Computed values

crystal, symmetry, functional, spontaneous polarisation [μC/cm²], switching barrier upper bound [meV/atom], polar well depth upper bound [meV/atom], ideal switching field upper bound [MV/cm], non-polar reference's energy above the crystal [meV/atom]
CdZnSeS, P3m1, DFT (r2SCAN), 57.1, 168, 168, 33.7, 168